With DFT-r2SCAN, we obtain for Ir4La2GeAs3 [P-4m2, no. 115] an absorption cross section per unit volume of a small sphere in water from 400 to 700 nm of 14 μm²/μm³ and an absorption cross section per unit volume of a small sphere in water from 700 to 1350 nm of 6.5 μm²/μm³.
Calculations on TiMn2Ge [Fm-3m, no. 225] with DFT-r2SCAN yield a stiffness coefficient c11 of 128 GPa, a stiffness coefficient c12 of 78.5 GPa and a stiffness coefficient c44 of 87.8 GPa.